Calculated properties

[DFT (r2SCAN)] hexagonal Hf6RuAs2 (space group P-62m), 99Ru Mössbauer spectrum: isomer shift against Ru metal (Ru) = 0.30 mm/s, quadrupole coupling (Ru) = 1.41 mm/s, field gradient Vzz (Ru) = 18.2 ×10²¹ V/m², field gradient's asymmetry (Ru) = 0.00
[r2SCAN+rVV10] monoclinic Pb2RuCl8 (space group C2/m), 99Ru Mössbauer spectrum: isomer shift against Ru metal (Ru) = -0.40 mm/s, quadrupole coupling (Ru) = 0.79 mm/s, field gradient Vzz (Ru) = 10.3 ×10²¹ V/m², field gradient's asymmetry (Ru) = 0.09
[DFT (r2SCAN)] rhombohedral ScNiRu2Ga4 (space group R-3m), 99Ru Mössbauer spectrum: isomer shift against Ru metal (Ru) = -0.43 mm/s, quadrupole coupling (Ru) = 0.06 mm/s, field gradient Vzz (Ru) = 0.78 ×10²¹ V/m², field gradient's asymmetry (Ru) = 0.00